Cr4GaC2S [P-6m2, hexagonal] by r2SCAN meta-GGA => energy above hull 21 meV/atom, cohesive energy 4.63 eV/atom, states at Fermi level 0.24 per eV per atom, unenhanced Sommerfeld coefficient 4.56 mJ/(mol K²), density 5.89 g/cm³
AuHf4S8 [F-43m, cubic] by r2SCAN meta-GGA => energy above hull 98 meV/atom, cohesive energy 5.61 eV/atom, states at Fermi level 0.28 per eV per atom, unenhanced Sommerfeld coefficient 8.5 mJ/(mol K²), density 6.70 g/cm³, formation energy with spin-orbit coupling -1.562 eV/atom